Within MACE-MPA-0 (machine-learned potential), Ge2CN4 (Aea2) is found to have a volume of the unit cell (28 atoms) of 441.8 Å³.

Within MACE-MPA-0 (machine-learned potential), SnGeS₄ (I4̄) is found to have a volume of the unit cell (12 atoms) of 327.4 Å³ and a volume per atom of 27.28 Å³.

Zn₂MgO₃ (P3m1) was studied in GGA-PBEsol, where its volume of the unit cell equals 71.00 Å³ and its number of atoms in the cell equals 6.

NbTi₃Si₄ (Pmmm) was studied in TPSS, where its volume of the unit cell (Z = 1) equals 117.0 Å³ and its volume per atom equals 14.63 Å³.

Within EAM (force field), FePd₃ (C2/m) is found to have a volume of the unit cell (8 atoms) of 111.9 Å³ and a volume per atom of 13.99 Å³.

Within GGA-PBEsol, MgPb₅SeTe₅ (P3m1) is found to have a volume of the unit cell (12 atoms) of 374.8 Å³.

AlCuRh₂ (P4/mmm) was studied in GGA-PBEsol, where its volume of the unit cell (Z = 1) equals 51.20 Å³ and its volume per atom equals 12.80 Å³.

Within GGA-PBE, LuScTa2O8 (P2) is found to have a volume of the unit cell (12 atoms) of 147.7 Å³.

Within r²SCAN, LaAgSb2 (P4/nmm) is found to have a volume of the unit cell of 215.0 Å³ and a number of formula units Z of 2.

MnFeC2O6 (R-3) was studied in GGA-PBE, where its volume of the unit cell (hexagonal axes, Z = 3) equals 306.0 Å³.

Within GGA-PBEsol, Mn3Fe3PtCo (P4mm) (remark: doubtful) is found to have a volume of the unit cell of 88.52 Å³, a number of formula units Z of 1 and a volume per atom of 11.06 Å³.

Within HSE, MgPd2In3 (P6/mmm) is found to have a volume of the unit cell (Z = 1) of 127.9 Å³ and a volume per atom of 21.31 Å³.

Within GGA-PBEsol, Al₄AgNi₂ (R3̄m) is found to have a volume of the unit cell (hexagonal axes) of 329.0 Å³ and a number of formula units Z of 3.

Within r²SCAN, Ba4LiZn (P4/mmm) is found to have a volume of the unit cell (6 atoms) of 282.3 Å³ and a volume per atom of 47.05 Å³.

Within r²SCAN, LaY₃Ge₂Mo₂O₁₆ (C2) is found to have a volume of the unit cell (Z = 2) of 592.4 Å³ and a volume per atom of 12.34 Å³.

Within PBE+D3(BJ), Na (Fm3̄m) is found to have a volume of the unit cell of 133.7 Å³ and a number of atoms in the cell of 4.

Hf₂CN (Pmma) was studied in r2SCAN+SOC, where its volume of the unit cell equals 96.14 Å³, its number of formula units Z equals 2 and its volume per atom equals 12.02 Å³.

Within r²SCAN, CdGeAs₂ (Amm2) is found to have a volume of the unit cell of 829.8 Å³ and a number of atoms in the cell of 32.

Si₃C₂Sn (P3m1) was studied in CHGNet 0.3.0 (machine-learned potential), where its volume of the unit cell (12 atoms) equals 181.0 Å³.

Ga₂Pd₄Sr (P4₂/mnm) was studied in r²SCAN, where its volume of the unit cell (Z = 2) equals 248.8 Å³.

NiSi (Pmmn) was studied in PET-MAD-S 1.6 (machine-learned potential), where its volume of the unit cell equals 45.04 Å³ and its number of formula units Z equals 2.

Cd3GaSb3 (P-1) was studied in r2SCAN+rVV10, where its volume of the unit cell equals 418.6 Å³ and its number of atoms in the cell equals 14.

FePSe (P2₁/c) was studied in r2SCAN+rVV10, where its volume of the unit cell equals 172.9 Å³, its number of atoms in the cell equals 12 and its volume per atom equals 14.41 Å³.

VTiHf₂O₈ (Pm) was studied in GGA-PBEsol, where its volume of the unit cell (Z = 1) equals 219.0 Å³.

Ge₆SiC (P3m1) was studied in CHGNet 0.3.0 (machine-learned potential) (remark: doubtful: it relaxed to a cell whose proportions differ from the given one's by over 8%), where its volume of the unit cell equals 155.9 Å³ and its number of formula units Z equals 1.

Within GGA-PBEsol, Na3AgAu2C6 (C2/m) is found to have a volume of the unit cell of 431.1 Å³ and a number of atoms in the cell of 24.

Within r²SCAN, BN (F4̄3m) is found to have a volume of the unit cell (8 atoms) of 47.12 Å³.

Ga₄TeS₃H₄ (P1) was studied in rVV10, where its volume of the unit cell equals 245.5 Å³, its number of formula units Z equals 1 and its volume per atom equals 20.46 Å³.

Sn₆Co₄Ca (I4̄2m) was studied in GGA-PBEsol, where its volume of the unit cell (22 atoms) equals 407.1 Å³.

Within GGA-PBEsol, Cd₂AuPd (Fm3̄m) is found to have a volume of the unit cell (16 atoms) of 277.3 Å³ and a volume per atom of 17.33 Å³.

Within HSE06+D3(BJ), Zr₄Se₇S (Cm) is found to have a volume of the unit cell (24 atoms) of 572.5 Å³.

Within r²SCAN, Ni₄ScP₃ (Pnma) is found to have a volume of the unit cell (Z = 4) of 421.1 Å³ and a volume per atom of 13.16 Å³.